First-principles data

AlGaN2 (10-10) covered by RuO2 by r²SCAN with HSE06 band edges (remark: this method failed its lab check) → n-type Schottky barrier height 2.41 eV, p-type Schottky barrier height 1.77 eV
Si (110) covered by PtBi by r²SCAN with HSE06 band edges (remark: this method failed its lab check) → n-type Schottky barrier height 0.63 eV, p-type Schottky barrier height 0.49 eV
orthorhombic Ni2Si (100)/tetragonal Cu2HgSiTe4 (110) interface by r²SCAN+rVV10 with HSE06 band edges (remark: this method failed a lab check: a barrier's change between two metals on one substrate) → n-type Schottky barrier height 0.432 eV, p-type Schottky barrier height 0.262 eV
GaP (110) covered by Cd by r²SCAN with HSE06 band edges (remark: this method failed a lab check: a barrier's change between two contacts on one III–V crystal; this method failed a lab check: a barrier's change between two nitrides or other such compounds on Si or Ge) → n-type Schottky barrier height 1.56 eV, p-type Schottky barrier height 0.674 eV
Y (0001) on CaF2 (111) (fluorite type) by r²SCAN+rVV10 with HSE06 band edges → n-type Schottky barrier height 1.83 eV
tetragonal WB (001)/tetragonal HgCdTe2 (001) [zincblende (100)] interface by r²SCAN+rVV10 with HSE06 band edges (remark: this method failed a lab check: a barrier's change between two metals on one substrate) → n-type Schottky barrier height -0.22 eV, p-type Schottky barrier height 0.65 eV
Be (0001) on Ti-terminated PbTiO3 (100) (tetragonal perovskite type) by r²SCAN+rVV10 with HSE06 band edges → n-type Schottky barrier height 0.78 eV
cubic Au (111)/cubic La2Zr2O7 (110) interface by r²SCAN+rVV10 with HSE06 band edges (remark: this method failed a lab check: a barrier's change between two metals on one substrate) → n-type Schottky barrier height 2.73 eV, p-type Schottky barrier height 2.81 eV
a-P0.6Sc0.4O2.1–GaN interface by r²SCAN with hybrid band edges (remark: a learned potential made the glass; this method failed a lab check: barrier for electrons) → conduction band offset (CBO, the insulator relative to the semiconductor) 4.053 eV
trigonal V6C5 (0001)/hexagonal Al5C3N (0001) interface by r²SCAN+rVV10 with HSE06 band edges (remark: this method failed a lab check: a barrier's change between two metals on one substrate) → n-type Schottky barrier height 0.70 eV, p-type Schottky barrier height 1.60 eV
cubic LaPt2 (111)/rhombohedral KLaTe2 (0001) interface by r²SCAN+rVV10 with HSE06 band edges (remark: this method failed a lab check: a barrier's change between two metals on one substrate) → n-type Schottky barrier height 0.15 eV, p-type Schottky barrier height 1.81 eV
hexagonal YB2 (10-11)/orthorhombic LaLuO3 (100) interface by r²SCAN+rVV10 with HSE06 band edges (remark: this method failed a lab check: a barrier's change between two metals on one substrate) → n-type Schottky barrier height 2.19 eV, p-type Schottky barrier height 4.36 eV
rhombohedral Bi (0001)/cubic AgI (111)B interface by r²SCAN+rVV10 with HSE06 band edges (remark: this method failed a lab check: a barrier's change between two metals on one substrate) → n-type Schottky barrier height 1.00 eV, p-type Schottky barrier height 1.27 eV
a-Hf0.7In0.3O1.85–GaN interface by r²SCAN with hybrid band edges (remark: a learned potential made the glass; this method failed a lab check: barrier for electrons) → conduction band offset (CBO, the insulator relative to the semiconductor) 0.535 eV
ErSi on BeTe(001) by r²SCAN with HSE06 band edges (remark: this method failed a lab check: a barrier's change between two contacts on one III–V crystal; this method failed a lab check: a barrier's change between two nitrides or other such compounds on Si or Ge; 4f levels left out) → n-type Schottky barrier height 1.37 eV, p-type Schottky barrier height 1.04 eV
a-Ta2O5–InGaP2 interface by r²SCAN with hybrid band edges (remark: a learned potential made the glass; this method failed its lab check) → conduction band offset (CBO, the insulator relative to the semiconductor) 1.179 eV, valence band offset (VBO, hole barrier) 2.759 eV